Cl4F2Rb3Ti (I4/mmm, tetragonal) was studied in r²SCAN+U+rVV10, where its total spin moment per formula unit equals 0.00 μB.

CdNiO2 (R-3m, rhombohedral) was studied in LDA (VWN)+U, where its net magnetic moment equals 0.00 μB per formula unit.

Within HSEsol, Ag4Au5Mn (P2/m) (remark: not the ground state) is found to have a magnetic moment of 4.60 μB per formula unit.

Within DFT (r2SCAN), In2O7W2 (P2_1/c, monoclinic) is found to have a net magnetic moment of 0.00 μB per formula unit.

BaF6Sb (C2/m, monoclinic) was studied in DFT (r2SCAN), where its total spin moment equals 0.00 μB/formula unit.

CdI2-type RhTe2 was studied in rev-vdW-DF2, where its magnetic moment per formula unit equals 0.00 μB.

Within DFT (r2SCAN), orthorhombic Bi4O12Ti3 (Aea2, orthorhombic) is found to have a total spin moment of 0.00 μB per formula unit.

OZn (Cmmm, orthorhombic) was studied in DFT (r2SCAN), where its total spin moment equals 0.00 μB per formula unit.